Ba3FeSe6U (R-3c) / r²SCAN+rVV10 / unit-cell volume (hexagonal axes): 1888 Å³ / number of formula units Z: 6
CoSc2 (I4/mcm) / r²SCAN+rVV10 / volume of the unit cell (Z = 4): 222.6 Å³
manganese distannide (MnSn2) (I4/mcm) / RPBE / cell volume: 252.4 Å³ / number of atoms in the cell: 12
Ca2Ga3Sr (P4/mmm) / MS-B86bl / unit cell volume: 161.0 Å³ / number of formula units Z: 1
CdCs (R-3m) / optB86b-vdW / volume of the conventional unit cell (hexagonal axes): 646.6 Å³ / number of formula units Z: 6
Ag2CuSc (I-4m2) / DFT (r2SCAN) / cell volume V: 133.8 Å³ / number of formula units Z: 2
ordered ZnS0.25Se0.75 (P3m1) / AM05 / conventional cell volume: 178.3 Å³ / number of atoms in the cell: 8
Ir3SrZn2 (P6/mmm) / DFT (r2SCAN) / cell volume V: 105.2 Å³ / number of atoms in the cell: 6
GeLi2Te3 (Imm2) / hybrid DFT (HSE06) / unit-cell volume: 361.6 Å³ / number of atoms in the cell: 12 / volume per atom: 30.14 Å³
Ba4Cl10Sn (I4/m) / hybrid DFT (HSE06) / unit cell volume (Z = 2): 954.6 Å³
BaSrO4 (Pmmm) / SevenNet-l3i5 (machine-learned potential) / conventional cell volume: 103.8 Å³ / number of formula units Z: 1 / volume per atom: 17.31 Å³
C3NZr6 (C2) / SOGGA / unit cell volume (20 atoms): 299.8 Å³